DFT results

Task: estimate the DFT (r2SCAN) result for iridium substituting for cobalt in olivine-type CoPO$_4$ (sublattice concentration 1/8) (remark: not the ground state).
Answer: theoretical HOMO-LUMO gap 0.000 eV

Q: What does DFT (PBEsol) give for antimony substituting for arsenic (site 1 of 2) in GaIn$_6$P$_5$As$_2$ (#8) (sublattice concentration 1/6)?
A: The theoretical HOMO-LUMO gap is 0.000 eV.

Q: What does SCAN give for oxygen substituting for fluorine (next to 1 Co and 2 Mg) in CoMgF$_4$ (#65) (12.5% O doping, +1% biaxial strain in the (001) plane ({001} in the parent tetragonal cell))?
A: The theoretical HOMO-LUMO gap is 0.619 eV.

Q: What does hybrid DFT (HSE06) give for a neutral chromium vacancy (site 2 of 3) in Cr$_5$KSe$_8$ (#12) (calculated in a cell of 28 atoms) (remark: doubtful: the moment doesn't fit the electron count, so bands are partly filled on this k-mesh)?
A: The theoretical HOMO-LUMO gap is 0.000 eV, the net spin magnetisation per cell is 25 μB and the highest spin moment of any atom is 3.210 μB.

Q: What does DFT (PBEsol) give for a neutral copper interstitial in CuCsSe$_4$ (#19) (calculated in a cell of 48 atoms)?
A: The theoretical HOMO-LUMO gap is 0.000 eV.

Task: estimate the SCAN+rVV10 result for Cl substituting for Se (next to 2 Mo and 1 Sn) in a sheet of SnMoSe4 (1 in 24).
Answer: theoretical HOMO-LUMO gap 0.000 eV

Q: What does hybrid DFT (HSE06) give for tin substituting for germanium (4-fold site) in Ru$_3$Y$_2$Ge$_5$ (#15) (sublattice concentration 1/20)?
A: The theoretical HOMO-LUMO gap is 0.091 eV.

Q: What does BLYP give for a neutral selenium interstitial in Sn$_3$Ge$_3$Se$_5$Te (#156) (calculated in a cell of 36 atoms)?
A: The theoretical HOMO-LUMO gap is 0.031 eV.